triclinic CaCm(PO4)2 (space group No. 2) was studied in r²SCAN, where its formation enthalpy with spin-orbit coupling equals -2.880 eV/atom and its D(E_F) with spin-orbit interaction equals 0.41 per eV per atom.